First-principles data

formula  space group  case  method  remark  result  observed
Nb5Mn4Fe  P4/mmm  -  r2SCAN  -  permittivity at 633 nm (ε1) 12; permittivity at 633 nm (ε2) 44  -
ordered RuGa0.2Al0.8  P4/mmm  -  r2SCAN  -  interband ε2 (3 eV) 12; interband ε2 (5 eV) 5.7  -
AgYBaSe3  Cmcm  Ba on the Ag site (Ba_Ag)  HSE06  -  transition level above valence band (+1/0) 2.03 eV; transition level below conduction band (+1/0) 0.04 eV  -
Ga2RuSc  P2_1/m  -  r2SCAN  metallic, and in good metals electrons carry most of the heat  bulk over shear modulus 2.36; longitudinal sound speed 5.23 km/s; transverse sound speed 2.72 km/s; mean sound speed 3.05 km/s; Debye temperature 357 K; minimum lattice thermal conductivity 0.92 W/(m K)  -
Hg4Mg2Se5S  Cm  -0.75% biaxial strain parallel to (100)  PBEsol  -  lowest optical phonon at the zone centre (negative if imaginary) 22.36 cm⁻¹  -
epsilon-tantalum(III) nitride  P-62m  -  PBEsol  -  formation energy -1.36 eV per atom  TaN (hexagonal): formation enthalpy -251 kJ/mol (298 K)
SnSiO4  I-4  at 10 GPa  r2SCAN  -  density 4.823 g/cm³; mean distance to the nearest neighbour 1.676 Å; shortest distance from Sn to its first shell of neighbours 1.937 Å; longest distance from Sn to its first shell of neighbours 1.937 Å; change in volume -32.34 %  -
CoNiPt2  P4/mmm  -  r2SCAN  -  states at Fermi level with spin-orbit coupling 0.75 per eV per atom; cohesive energy with spin-orbit coupling 5.01 eV/atom  -
amorphous Sb55Ge10Te26Se9  -  -  r2SCAN+rVV10  a learned potential made the glass  harmonic heat capacity (500 K) 0.216 J/(g K); harmonic heat capacity (600 K) 0.216 J/(g K)  -
Bi2PtPdSr  P2_1/m  -  r2SCAN+rVV10  -  width of hyperbolic range 0.00 eV; mean interband ε2 from 800 to 2500 nm 36  -
Mg6MnO8  Fm-3m  -  r2SCAN+U  -  largest atomic moment 2.65 μB; magnetisation 0.00 T; lead of parallel spins over the best other order -2 meV per magnetic atom  -
FeTiGe  Pnma  -  r2SCAN  -  bulk modulus 142 GPa  -
Ga3Pt12Nb  P4/mmm  -  r2SCAN  -  shear modulus 83.5 GPa; Young's modulus 224 GPa; Poisson ratio 0.34; density 18.1 g/cm³; hydrostatic bulk modulus 241 GPa; universal anisotropy index 0.14  -
Bi2DyO4I  P4/mmm  T = 600 K  r2SCAN  -  lattice thermal conductivity (a) 3.6 W/(m K); lattice thermal conductivity (b) 3.6 W/(m K); lattice thermal conductivity (c) 0.73 W/(m K)  -
α-quartz SiO2  P3221  C on Si's site next to interstitial Cu  HSE06  the host may rearrange around C_Si–Cu_i(-1); C_Si–Cu_i(-2) can rearrange into a lower defect; the host may rearrange around C_Si–Cu_i(-2); some electrons of C_Si–Cu_i(-2) may be the host's own; C_Si–Cu_i can rearrange into a lower defect  transition level above valence band (-1/-2) 7.56 eV; transition level below conduction band (-1/-2) 0.22 eV  -
IrNi3Sc2Si4  P-4m2  -  r2SCAN  -  states at Fermi level with spin-orbit coupling 0.37 per eV per atom; cohesive energy with spin-orbit coupling 5.55 eV/atom  -
NpHBr6  C2/m  -  r2SCAN+rVV10  -  largest spin moment within a sphere 2.36 μB  -
Ga2MgTe4  R-3m  T = 300 K  r2SCAN+rVV10  -  cubic forces at classical thermal displacements percent of harmonic 20; four phonon percent of heat carrying phonons scattering 12; tunnelling percent of conductivity 1  -
ordered AlP0.5Sb0.5  P3m1  +3% biaxial strain parallel to (0001)  PBEsol  -  lowest optical phonon at the zone centre (negative if imaginary) 66.57 cm⁻¹  -
NbLiRb2S4  P-1  -  r2SCAN+rVV10  -  elastic constant (C45) 0.0 GPa; elastic constant (C46) 0.8 GPa; elastic constant (C56) 0.0 GPa  -
ordered W0.25Mo0.75Se2  P-6m2  -  r2SCAN+rVV10  -  highest mode slope 2.2 cm-1/GPa; highest mode Gruneisen parameter 0.24; least Gruneisen parameter of modes from 50 cm-1 0.2; bulk modulus 39 GPa  -
MoTaO  P2_1  -  r2SCAN  -  density 11.31 g/cm³; energy above competing phases 106 meV/atom; cohesive energy 6.91 eV/atom; states at Fermi level 0.34 per eV per atom  -
4H-carborundum  P6_3mc  Cl-N pair (Cl_C–N_i)  r2SCAN  Cl_C–N_i(+2) is lower with its parts further apart  transition level above valence band (+2/0) 1.51 eV  -
YbBO3H  P2_1/c  -  r2SCAN  -  quadrupole coupling size (B) 2.49 MHz; highest NQR line (B) 1.27 MHz  -
film of GeTe(110) [Fm-3m] on Mg3P2(110) [Ia-3]  -  -  r2SCAN+rVV10  -  work of separation 0.96 J/m²; shortest distance across 2.45 Å; interface dipole 0.74 eV  -
a-Ge–Sb–Te (14 at.% Ge, 11 at.% Sb and 75 at.% Te)  -  -  r2SCAN  a learned potential made the glass  static dielectric constant 37.869  -
Ni6PtMn2  C2/m  -  r2SCAN  -  volume 11.8 Å³ per atom  -
(100)-oriented GaInNa2Se4 surface  I-4  16.8 Å thin film  HSEsol  -  computed smallest direct gap 2.266 eV  -
La3Sb2O  Pnma  -  r2SCAN+rVV10  -  shear modulus 34 GPa; Young's modulus 86 GPa  -
NiO(100) [Fm-3m]/ZnGa2O4(100) [Fd-3m] heterojunction  -  -  r2SCAN+rVV10 with HSE06 band edges  -  valence offset (film less substrate) 2.86 eV; conduction offset (film less substrate) 3.07 eV  -
La3AsOS2  C2/m  -  MACE-MPA-0+D3(BJ) (machine-learned potential)  without LO-TO splitting  highest zone-center phonon frequency 377 cm⁻¹  -
SnGaIn2Ca  Cmcm  -  r2SCAN  -  colour CIELAB (L*) 92; colour CIELAB (a*) -1; colour CIELAB (b*) 1; colour CIELAB (C*) 1  -